Calculated properties

With r²SCAN, harmonic, we obtain for Rb2ScSbSe4 (R-3m) a first phonon band gap edge ratio from r2SCAN (upper/lower, 1 when there is no gap) of 1, a zero-point energy EZP from r2SCAN phonons of 21.0 meV/atom and a S_vib(298 K, r2SCAN) of 345.6 J/(mol K).
With first-order quasi-harmonic phonons in HSE06 (with r²SCAN's k-mesh correction), we obtain for Y₂WN₄ (Pnma, orthorhombic) a HSE06 direction-averaged linear CTE at room temperature of 6.1 ppm/°C, a linear expansion coefficient α averaged over 300–1000 K with the HSE06 hybrid functional of 7.1 ppm/°C, a thermodynamic Grüneisen parameter at room temperature calculated with the HSE06 hybrid functional of 1.18, a thermal pressure coefficient γV at room temperature calculated with HSE06 of 2.38 MPa/K, a HSE06-calculated bulk modulus in the Reuss approximation at room temperature of 128.7 GPa and a Cp(300 K) from HSE06 of 131.6 J/(mol K).
Calculations on Cs₂PtH₆ (Fm-3m, cubic) with r²SCAN yield a constant-volume heat capacity at 50 K of 60.3 J/(mol K), a constant-volume heat capacity at 100 K of 74.7 J/(mol K), a constant-volume heat capacity at 200 K of 96.3 J/(mol K), a constant-volume heat capacity at 298 K of 117.0 J/(mol K), a constant-volume heat capacity at 600 K of 163.8 J/(mol K) and a constant-volume heat capacity at 1000 K of 193.5 J/(mol K).
Calculations on Au-alloyed CuGa₂ (Au site fraction 1/7 on the Cu sublattice) with r²SCAN yield a relative volume change upon formation from the pure elements of -7.55 %, an enthalpy of formation of -0.0783 eV/atom and an energy above competing phases of 0.021 eV/atom.
Calculations on LiLa₂AuO₆ (P2₁/c, monoclinic) (element: Au) with a learned potential, harmonic, at constant volume, on a structure that the potential relaxed and DFT didn't yield a harmonic phonon heat capacity at 298 K calculated with a machine-learned potential of 197 J/(mol K).
With r²SCAN, we obtain for PdAl(s) a relative volume change upon formation from the pure elements of -6.68 %, an enthalpy of formation of -180.2 kJ/mol and an energy above competing phases of -19.4 kJ/mol.
With r²SCAN, we obtain for TiVWMo (F-43m, cubic) an energy above hull (E_hull) of 30 meV/atom, a crystal binding energy relative to isolated atoms of 5.81 eV per atom, a N(EF) of 0.81 per eV per atom, an unrenormalised electronic heat capacity coefficient of 7.64 mJ/(mol K²), a volumetric mass density of 10.22 g/cc and a formation enthalpy with spin-orbit coupling of -0.065 eV per atom.
With r²SCAN, quasi-harmonic to first order, at constant pressure, with the electrons' part, if any, we obtain for InTaS₂ (P-6m2, hexagonal) a r2SCAN-calculated heat capacity Cp at room temperature of 92.8 J/(mol K).
Calculations on RuIr (P4/mmm, tetragonal) with PET-OMAD-S (machine-learned potential) yield a lowest zone-center optical phonon frequency (negative if imaginary) of 163.4 cm-1, a linear CTE α_avg (300 K) of 6.474 ppm/°C, an α⊥c(300 K) of 6.222 ppm/°C, a linear thermal expansivity along c at room temperature of 6.976 ppm/°C, a Grüneisen parameter at room temperature of 2.341 and a heat capacity at constant pressure (300 K) of 47.80 J/(mol K).
Calculations on V₁₂SnAs₃ (Fm-3, cubic) with PBEsol+DMFT yield an electronic heat capacity coefficient of 31.94 mJ/(mol K²).
With r²SCAN, we obtain for La3O2N (Fddd) an energy above hull (E_hull) of 0.0 meV/atom, a crystal binding energy relative to isolated atoms of 6.32 eV per atom, a N(EF) of 0.34 per eV per atom, an unrenormalised electronic heat capacity coefficient of 4.74 mJ/(mol K²) and a volumetric mass density of 7.31 g/cc.
Calculations on Zr₂CrMnCo₂ (Cmcm, orthorhombic) with PBEsol+DMFT yield an electronic heat capacity coefficient of 42.972 mJ/(mol K²).